Formula & Space group & Case & Functional & Result \\
\hline
β-arsenic tritelluride & - & temperature: 600 & scattering in proportion to the density of states in r2SCAN with spin-orbit coupling & thermopower of the undoped material at 600 K with DOS-proportional scattering -31 uV/K \\
Y2SiCl2 & R-3m & temperature: 600 & scattering in proportion to the density of states in r2SCAN with spin-orbit coupling & thermopower of the undoped material at 600 K with DOS-proportional scattering -257 uV/K \\
Pm2GeBr2 & R-3m, no. 166 & - & scattering in proportion to the density of states in r2SCAN with spin-orbit coupling & thermopower of the undoped material at 600 K with DOS-proportional scattering -216 uV/K; Seebeck coefficient α with DOS-proportional scattering at an n-type carrier density of 10²⁰ cm⁻³ and 600 K -218 uV/K; Seebeck coefficient α at 600 K for 10²⁰ cm⁻³ hole doping with relaxation time τ ∝ 1/DOS 120 uV/K \\